Simulation summary

* Au₃Rh [Pm3̄m, No. 221]: HSE06 calculated band gap 0.00 eV
* AsGa₃P₂ [P3m1, No. 156], biaxially strained by +3% in the (0001) plane: r2SCAN+D3(BJ) calculated band gap 1.10 eV
* GaRu₆Ti₅ [Immm, No. 71]: r²SCAN calculated band gap 0.00 eV
* AgLaRh [Pmma, No. 51]: r²SCAN calculated band gap 0.00 eV